Crystal & Space group & Functional & Result \\
\hline
NaB5N5(PF6) & P1, No. 1 & r2SCAN+rVV10 & conventional cell volume (36 atoms) 417.6 Å³ \\
HfWO5 & Pmc2_1, No. 26 & PBEsol & conventional cell volume (Z = 2) 268.2 Å³ \\
Nb2Ti3S2Se8 & P3m1, No. 156 & rev-vdW-DF2 & volume of the unit cell (Z = 1) 314.4 Å³ \\
MgCd4O5 & I4/m & SevenNet-0 (machine-learned potential) & volume of the conventional unit cell 258.8 Å³; number of atoms in the cell 20 \\
L10 MnNi & P4/mmm, No. 123 & r2SCAN & cell volume (Z = 1) 24.89 Å³ \\
CuAl2Si4O12 & C2 & r2SCAN & unit-cell volume (76 atoms) 1638 Å³ \\
Mg3Hg2Se5 & I-4m2, No. 119 & PBEsol & unit cell volume 544.1 Å³; number of formula units Z 2 \\
chalcopyrite lithium gallium telluride & - & r2SCAN & unit cell volume 481.0 Å³; number of formula units Z 4 \\
Cr4ZnGaN2 & P-6m2, No. 187 & r2SCAN & unit-cell volume 93.12 Å³; number of atoms in the cell 8 \\
BaZnO2 & Cmcm & PET-OMAD-S (machine-learned potential) & unit-cell volume 243.9 Å³; number of formula units Z 4 \\
AuAlTe2 & I-42d, No. 122 & r2SCAN+rVV10 & volume of the conventional unit cell 473.1 Å³; number of formula units Z 4 \\
scheelite-type BaWO4 & I41/a & PBEsol & cell volume (Z = 4) 394.4 Å³; volume per atom 16.44 Å³ \\